LiAgPuCl6 (P-31c) was studied in r2SCAN+rVV10, where its effective density of valence states at 300 K equals 4.7e+20 per cm³, its distance to the next valence band of its spin equals 0.00 eV and its distance to the valence top of the other spin equals 0.05 eV.